Calculated properties

formula, space group, theory, reflectance (450 nm) [%], reflectance (550 nm) [%], reflectance (633 nm) [%], reflectance (650 nm) [%]
Sc₃HfIr₄, "I4/mmm, no. 139", r2SCAN, 33, 44, 56, 58
Ba₂Ag₁₅Ga₂, "R3̄m, no. 166", r2SCAN, 65, 72, 76, 76
La₂IrSn₈, "P4/mmm, no. 123", r2SCAN, 63, 65, 65, 67
Cu3Au2Zn2, C2/m, r2SCAN, 50, 72, 82, 84
LaMg16Al12, I-43m, r2SCAN, 80, 79, 80, 80
BaMg₁₀Au₂, "Fmmm, no. 69", r2SCAN, 74, 77, 78, 78
Pt₄Cu₃Ga, "P4/mmm, no. 123", r2SCAN, 52, 59, 64, 64
MgPt₄Al₃, "Pmma, no. 51", r2SCAN, 53, 58, 61, 62